| Compound | Space group | Method | Result |
|---|---|---|---|
| spinel iron(II) orthogermanate | - | BLYP | cell volume (56 atoms) 623.3 Å³; volume per atom 11.13 Å³ |
| AsF4Rb | C2 | SevenNet-l3i5+D3(BJ) (machine-learned potential) | cell volume 227.5 Å³; number of atoms in the cell 12 |
| YSc2In2N5 | I4mm | PET-MAD-S 1.6 (machine-learned potential) | cell volume 251.6 Å³; number of formula units Z 2 |
| Sr4SSe3 | R-3m | optPBE-vdW | cell volume (hexagonal axes) 731.1 Å³; number of formula units Z 3 |
| Hf2N2Se | P-3m1 | PET-OMat-S (machine-learned potential) | cell volume (5 atoms) 75.58 Å³; volume per atom 15.12 Å³ |
| CuRhCo12Pd2 | Imm2 | PET-OMat-S (machine-learned potential) | cell volume (32 atoms) 377.0 Å³ |
| TaVO5 | C2/c | r2SCAN+rVV10 | cell volume 384.4 Å³; number of formula units Z 4 |
| Pb5SrTe6 | P-31m | N12 | cell volume (Z = 1) 420.9 Å³; volume per atom 35.07 Å³ |
| SSeSn | I212121 | PBEsol | cell volume 348.5 Å³; number of atoms in the cell 12; volume per atom 29.04 Å³ |
| Sc2O3 | C2/m | PBEsol | cell volume 237.1 Å³; number of formula units Z 4; volume per atom 11.86 Å³ |
| AuInNi2 | P4/mmm | PBEsol | cell volume (4 atoms) 56.59 Å³ |
| Ti2V2Si2C | Cm | PBEsol | cell volume (14 atoms) 182.5 Å³ |